DFT results

We ran r²SCAN+rVV10 on CsK2As [Fm-3m] and found that its formation energy is -0.48 eV per atom.
When scandium pyrogermanate [C2/c] is calculated with DFT (r2SCAN) (remark: without LO-TO splitting), the highest zone-center phonon frequency is 854 cm⁻¹.
When PdTi [P4/mmm] (on the lattice of PdCd) is calculated with AM05, the density of states within about 0.2 eV of the Fermi level is 1.523 states/eV per atom and the mean Fermi velocity is 3.259 10⁵ m/s.
When TlAlO2 [Pna21] is calculated with DFT (r2SCAN), the calculated band gap is 3.07 eV.
We ran DFT (r2SCAN) on Bi2Sb [P-3m1] and found that its formation energy is 0.07 eV per atom.
We ran DFT (PBE) on sodium carbonate [P63/mcm] and found that its density is 2.59 g/cm³, its energy above competing phases is 17 meV/atom and its cohesive energy is 4.95 eV/atom. When Na2CO3 (C2/m) is measured, the density is 2.533 g/cm³ and the cohesive energy is 2809.5 kJ/mol (enthalpy of atomisation at 298 K).
When SrMgFeH6 [F-43m] is calculated with GW (G0W0@PBE), the calculated smallest direct gap is 2.461 eV.
When In4Ga2AsSb5 [P3m1] is calculated with PET-OMAD-S (machine-learned potential), the lowest optical phonon at the zone centre (negative if imaginary) is 23.45 cm⁻¹.